CrTiVTe4 in Cm, (20-1) surface; r²SCAN; surface energy: 0.3 J/m2
Ta2W5 in No. 166, (10-17) slab; r²SCAN; surface energy: 3.4 J/m2
SnTaNbO6 in No. 8, neutral O vacancy defect (site 5 of 6), cell size N_atoms = 27; r²SCAN50; theoretical largest gap near EF: 4.992 eV; theoretical gap between the highest occupied and lowest unoccupied levels: 4.992 eV
MgCdSeS in No. 156, electron transport; HSE06+SOC; max. power factor/τ (T = 300 K): 1.8 ×10¹⁰ W/(m K² s); max. power factor/τ (T = 600 K): 4.8 ×10¹⁰ W/(m K² s); max. power factor/τ (T = 900 K): 8.6 ×10¹⁰ W/(m K² s)
Cs2LiGa3F12 in No. 166; r²SCAN; average QTAIM atomic volume of Cs: 36.4 Å3; average QTAIM atomic volume of Li: 3.0 Å3; average QTAIM atomic volume of Ga: 6.4 Å3; average QTAIM atomic volume of F: 14.2 Å3
LaRh(010) [Cmcm] contact to Ba2BiSbO6(11-20) [R-3]; r²SCAN+rVV10 with HSE06 band edges (remark: this method failed a lab check: a barrier's change between two metals on one substrate); EF − Ev at the interface: 1.87 eV
VSnS4 in No. 31, 2D slab, 1 monolayer; rVV10; net magnetization: 0.1 μB/atom
PtSc6O12 in No. 148, absolute temperature 600 K; r²SCAN; κL ∥ a (within one 100 nm grain): 2.1 W/(m K); intragranular κ_lat along the b axis (grain size 100 nm): 2.1 W/(m K); c-axis lattice thermal conductivity of a single 100 nm grain: 2.2 W/(m K)
HfIr5In4 in No. 123; PBEsol; ΔHf: -0.3 eV per atom
amorphous Ge25Te46Se29; r²SCAN+rVV10 (remark: a learned potential made the glass); density (d): 4.886 g/cm³; Young's modulus of elasticity: 17.442 GPa; mean coordination number ⟨r⟩: 2.557; average bond distance: 2.556 Å; ΔE_form: -0.040 eV per atom
NaAgTlAlS4 in I-4, on the lattice of CuAgTlAlS4; r²SCAN; directionally averaged hole effective mass (harmonic mean): 1.246 m₀
SrPtZn2Sn in No. 44; r²SCAN; second-order elastic constant C11: 106 GPa; second-order elastic constant C12: 29.1 GPa; second-order elastic constant C13: 56.6 GPa; second-order elastic constant C22: 94.6 GPa; second-order elastic constant C23: 68.0 GPa; second-order elastic constant C33: 105 GPa